Simulation summary

1. AlFe$_{4}$Si$_{2}$V (R-3m, rhombohedral), -2.25% isotropic strain within the (10-10) plane: HSE06 strain perpendicular to the (10-10) plane 1.302 %